Formula	Functional	Ideal work of separation [J/m²]	Shortest interatomic distance across the interface [Å]	Interface dipole potential step ΔV [eV]
Pmc21 InGaN2(010) [wurtzite (10-10)] on Pbcn BiVO4(010)	r2SCAN+rVV10	1.18	2.14	-0.72